r2SCAN meta-GGA gives MgMnMo2N4 (space group P2/c) (at 300 K) a median heat-carrier MFP of 31 nm, a median velocity of the phonons responsible for heat conduction of 4.1 km/s and a median phonon lifetime (heat-carrying modes) of 7.2 ps.
r2SCAN meta-GGA predicts that Mg2MoO4(SeO3) (space group P21) (at 300 K) has a median heat-carrier MFP of 25 nm, a median velocity of the phonons responsible for heat conduction of 2.5 km/s and a median phonon lifetime (heat-carrying modes) of 7.5 ps.
r2SCAN meta-GGA gives Mg2Co3CrS8 (space group #166) (at 300 K) a median heat-carrier MFP of 140 nm, a median velocity of the phonons responsible for heat conduction of 3.5 km/s and a median phonon lifetime (heat-carrying modes) of 31 ps.
r2SCAN meta-GGA predicts that copper vanadium selenide (space group #215) (at 300 K) has a median heat-carrier MFP of 110 nm, a median velocity of the phonons responsible for heat conduction of 1.8 km/s and a median phonon lifetime (heat-carrying modes) of 56 ps.
r2SCAN meta-GGA gives Sr3Ga3Ge2TaO14 (space group #150) (at 300 K) a median heat-carrier MFP of 11 nm, a median velocity of the phonons responsible for heat conduction of 2.3 km/s and a median phonon lifetime (heat-carrying modes) of 5.1 ps.
r2SCAN+U gives SrMgCr(PO4)2 (space group #2) (at 600 K) a median heat-carrier MFP of 5.1 nm, a median velocity of the phonons responsible for heat conduction of 3.0 km/s and a median phonon lifetime (heat-carrying modes) of 1.6 ps.
r2SCAN meta-GGA predicts that Mg2SnF6 (space group #162) (at 300 K) has a median heat-carrier MFP of 2.2 nm, a median velocity of the phonons responsible for heat conduction of 2.4 km/s and a median phonon lifetime (heat-carrying modes) of 1.2 ps.
r2SCAN+U gives Zn3MnFe8O16 (space group #115) (at 300 K) a median heat-carrier MFP of 170 nm, a median velocity of the phonons responsible for heat conduction of 3.7 km/s and a median phonon lifetime (heat-carrying modes) of 32 ps.
r2SCAN+U gives La2FeAlO6 (space group #148) (at 300 K) a median heat-carrier MFP of 3.2 nm, a median velocity of the phonons responsible for heat conduction of 2.6 km/s and a median phonon lifetime (heat-carrying modes) of 1.8 ps.
r2SCAN meta-GGA gives Ba4PtO6 (space group #167) (at 300 K) a median heat-carrier MFP of 21 nm, a median velocity of the phonons responsible for heat conduction of 2.0 km/s and a median phonon lifetime (heat-carrying modes) of 9.5 ps.
r2SCAN meta-GGA gives Co3Ru (space group #187) (at 300 K) a median heat-carrier MFP of 9.7 nm, a median velocity of the phonons responsible for heat conduction of 2.2 km/s and a median phonon lifetime (heat-carrying modes) of 4.2 ps.
r2SCAN meta-GGA gives Sr2P2TeO9 (space group #2) (at 600 K) a median heat-carrier MFP of 5.7 nm, a median velocity of the phonons responsible for heat conduction of 2.7 km/s and a median phonon lifetime (heat-carrying modes) of 1.7 ps.
r2SCAN meta-GGA predicts that Cu2Te2O5Br2 (space group #81) (at 300 K) has a median heat-carrier MFP of 13 nm, a median velocity of the phonons responsible for heat conduction of 1.6 km/s and a median phonon lifetime (heat-carrying modes) of 8.1 ps.
r2SCAN meta-GGA predicts that calcium hexafluoroplatinate (space group #148) (at 300 K) has a median heat-carrier MFP of 5.4 nm, a median velocity of the phonons responsible for heat conduction of 2.3 km/s and a median phonon lifetime (heat-carrying modes) of 2.7 ps.
r2SCAN+rVV10 gives Al2Te2Se (space group Imm2) (at 600 K) a median heat-carrier MFP of 24 nm, a median velocity of the phonons responsible for heat conduction of 1.8 km/s and a median phonon lifetime (heat-carrying modes) of 13 ps.
r2SCAN meta-GGA gives Ba6Lu2W3O18 (space group #166) (at 300 K) a median heat-carrier MFP of 14 nm, a median velocity of the phonons responsible for heat conduction of 2.3 km/s and a median phonon lifetime (heat-carrying modes) of 6.6 ps.
r2SCAN meta-GGA gives LaSc3S6 (space group P21/m) (at 300 K) a median heat-carrier MFP of 22 nm, a median velocity of the phonons responsible for heat conduction of 2.8 km/s and a median phonon lifetime (heat-carrying modes) of 7.6 ps.
r2SCAN+rVV10 gives SrI2-type europium(II) iodide (at 300 K) a median heat-carrier MFP of 12 nm, a median velocity of the phonons responsible for heat conduction of 1.2 km/s and a median phonon lifetime (heat-carrying modes) of 9.2 ps.
r2SCAN meta-GGA predicts that SrTiGe2O7 (space group #5) (at 600 K) has a median heat-carrier MFP of 4.5 nm, a median velocity of the phonons responsible for heat conduction of 2.9 km/s and a median phonon lifetime (heat-carrying modes) of 1.4 ps.
r2SCAN+U gives ZnCoPdO4 (space group #74) (at 300 K) a median heat-carrier MFP of 130 nm, a median velocity of the phonons responsible for heat conduction of 3.1 km/s and a median phonon lifetime (heat-carrying modes) of 38 ps.
r2SCAN meta-GGA gives ytterbium thioaluminate (space group #66) (at 300 K) a median heat-carrier MFP of 10 nm, a median velocity of the phonons responsible for heat conduction of 2.5 km/s and a median phonon lifetime (heat-carrying modes) of 3.6 ps.
r2SCAN meta-GGA gives SrMg2Ga2N4 (space group #8) (at 300 K) a median heat-carrier MFP of 45 nm, a median velocity of the phonons responsible for heat conduction of 3.4 km/s and a median phonon lifetime (heat-carrying modes) of 13 ps.
r2SCAN meta-GGA gives Ba5Bi2O10 (space group #9) (at 300 K) a median heat-carrier MFP of 8.9 nm, a median velocity of the phonons responsible for heat conduction of 1.6 km/s and a median phonon lifetime (heat-carrying modes) of 4.7 ps.
r2SCAN meta-GGA gives AgZn2GaSe4 (space group Pm) (at 300 K) a median heat-carrier MFP of 8.9 nm, a median velocity of the phonons responsible for heat conduction of 1.7 km/s and a median phonon lifetime (heat-carrying modes) of 5.8 ps.
r2SCAN+rVV10 predicts that CsErS2 (space group #166) (at 600 K) has a median heat-carrier MFP of 13 nm, a median velocity of the phonons responsible for heat conduction of 2.0 km/s and a median phonon lifetime (heat-carrying modes) of 5.6 ps.
r2SCAN+U predicts that double perovskite Ca2CrTaO6 (at 600 K) has a median heat-carrier MFP of 22 nm, a median velocity of the phonons responsible for heat conduction of 3.5 km/s and a median phonon lifetime (heat-carrying modes) of 5.0 ps.
r2SCAN meta-GGA gives LiBeN (space group #14) (at 600 K) a median heat-carrier MFP of 8.7 nm, a median velocity of the phonons responsible for heat conduction of 5.2 km/s and a median phonon lifetime (heat-carrying modes) of 1.5 ps.
r2SCAN+rVV10 predicts that AgBiO2 (space group #11) (at 300 K) has a median heat-carrier MFP of 43 nm, a median velocity of the phonons responsible for heat conduction of 1.9 km/s and a median phonon lifetime (heat-carrying modes) of 21 ps.
r2SCAN+rVV10 gives Y2SnTe4 (space group #12) (at 300 K) a median heat-carrier MFP of 17 nm, a median velocity of the phonons responsible for heat conduction of 1.6 km/s and a median phonon lifetime (heat-carrying modes) of 10 ps.
r2SCAN meta-GGA gives Cr4SnSe8 (space group #166) (at 300 K) a median heat-carrier MFP of 20 nm, a median velocity of the phonons responsible for heat conduction of 1.8 km/s and a median phonon lifetime (heat-carrying modes) of 10 ps.
r2SCAN+rVV10 gives Sr2ZnP2 (space group #72) (at 600 K) a median heat-carrier MFP of 19 nm, a median velocity of the phonons responsible for heat conduction of 2.5 km/s and a median phonon lifetime (heat-carrying modes) of 6.4 ps.
r2SCAN+U predicts that BaCr2(P2O7)2 (space group #2) (at 300 K) has a median heat-carrier MFP of 17 nm, a median velocity of the phonons responsible for heat conduction of 2.8 km/s and a median phonon lifetime (heat-carrying modes) of 6.7 ps.